Simulation summary

We ran WC on scheelite-type barium molybdate(VI) (I4$_{1}$/a) (remark: doubtful: it includes the strain energy of another functional's geometry) and found that its enthalpy of formation is -2.6 eV per atom. Experimentally, it has a formation enthalpy of -373.8 kcal/mol (298 K). When Ag$_{3}$Nb$_{4}$O$_{12}$ (P-1) is calculated with DFT (r2SCAN), the enthalpy of formation is -2.1 eV per atom.